Calculated properties

compound  symmetry  system  theory  remark  result  lab value
(101̄4) rhombohedral La₂TeF₄ surface  #166  F termination above F and La, from the bulk band edges  HSE06  -  surface EA 1.94 eV  -
(112̄3) rhombohedral NdFe₃B₄O₁₂ surface  #155  O termination above 2 O, O and Nd, from the bulk band edges  HSE06  4f levels left out  surface EA 4.01 eV  -
(201̄) monoclinic In₂Ag₂SeS₃ surface  #5  Ag termination above S, from the bulk band edges  HSE06  -  surface EA 4.82 eV  -
(001) orthorhombic In₄As₃P surface  #25  a half-occupied layer of In termination above AsP, from the bulk band edges  HSE06  -  surface EA 4.29 eV  -
SrCaSiO4  P21/m  (010) surface, ending in O over SrCaSiO2, from the bulk band edges  r2SCAN  -  surface EA 1.70 eV  -
(001) orthorhombic RuSr₂O₅ surface  #62  Sr termination above O, from the bulk band edges  r2SCAN  -  surface EA 3.20 eV  -
Nd3Si2S8Br  C2/c  (20-1) surface, ending in S over S, S and S, from the bulk band edges  r2SCAN  4f levels left out  surface EA 3.69 eV  -
(112̄0) trigonal NbAlCN surface  #156  6.4 Å thick  HSE06  -  surface EA 3.35 eV  -
(111̄) monoclinic Ga₂Cu₂Te₃Se surface  #5  GaTe termination above CuTe, from the bulk band edges  r2SCAN+rVV10  -  surface EA 4.18 eV  -
LaInOSe2  P4/nmm  (101) surface, 7.8 Å film  BLYP  -  surface EA 2.34 eV  -
BaCaCoN2  C2/m  (001) surface, ending in Ba over N, from the bulk band edges  HSE06  The ionisation energy lies outside the usual range, so it may be wrong  surface EA -0.15 eV  -
K2HF  R-3m  (10-10) surface, 6.7 Å film  LDA  -  surface EA 1.68 eV  -
(100) tetragonal Cs₂AsF₅ surface  #107  16.5 Å thick  MS-PBEl  -  surface EA 1.10 eV  -
cubic perovskite CsHgF3  Pm-3m  (100) surface, ending in CsF over HgF2, from the bulk band edges  r2SCAN  -  surface EA 4.01 eV  -
MoWTeS₂Se  -  sheet  TPSS  doubtful  EA 4.56 eV  -
(0001) trigonal ZrCaTeO₆ surface  #163  a half-occupied layer of Ca termination above 3 O, from the bulk band edges  HSE06  -  surface EA 2.13 eV  -
(101̄0) hexagonal AgLa₃GeS₇ surface  #173  a half-occupied layer of Ag termination above S, from the bulk band edges  HSE06  -  surface EA 2.59 eV  -
CaZnO2  Pnma  (100) surface, ending in O over CaZn, from the bulk band edges  r2SCAN  -  surface EA 4.42 eV  -
(100) orthorhombic ZnSe surface  #59  6.0 Å thick  HSE06  -  surface EA 3.60 eV  ZnSe (F-43m): surface electron affinity 4.1 eV
(001) monoclinic PuRb₂O₂Cl₄ surface  #12  Rb termination above O, from the bulk band edges  r2SCAN+rVV10  -  surface EA 5.09 eV  -
bowieite (Rh₂S₃)  -  (001) surface, a half-occupied layer of S termination above S and Rh, from the bulk band edges  r2SCAN  -  surface EA 5.42 eV  -
(100) monoclinic Zn₃Cd₂S₅ surface  #5  13.2 Å thick  r2SCAN  -  surface EA 4.31 eV  -
(110) orthorhombic PtSr₂H₆ surface  #64  7.7 Å thick  TASK  -  surface EA 0.81 eV  -
(001) orthorhombic VMnSbO₆ surface  #60  O termination above O and O, from the bulk band edges  HSE06  -  surface EA 4.74 eV  -